DFT results

With r2SCAN+rVV10, we obtain for sodium magnesium phosphide (NaMgP) (P4/nmm, no. 129) a hole Fröhlich coupling constant α of 2.32, a large hole polaron binding energy of 70.1 meV, a mean longitudinal optical phonon energy ħω_LO of 29 meV and a total (electronic + ionic) dielectric constant used for polaron modeling of 15.3.
With r²SCAN, we obtain for RbGeBrF3 (P1, no. 1) a hole Fröhlich coupling constant α of 13.09, a mean longitudinal optical phonon energy ħω_LO of 24 meV, an ε∞ (polaron model input) of 2.65 and a total (electronic + ionic) dielectric constant used for polaron modeling of 6.6.
With r²SCAN, we obtain for Li2BiInS4 (P2/c) a hole Fröhlich coupling constant α of 1.73, a large hole polaron binding energy of 61.5 meV, a phonon-renormalized hole mass (Fröhlich polaron) of 1.094 m0, an ε∞ (polaron model input) of 9.19, a total (electronic + ionic) dielectric constant used for polaron modeling of 72.5 and a mean longitudinal optical phonon energy ħω_LO of 35 meV.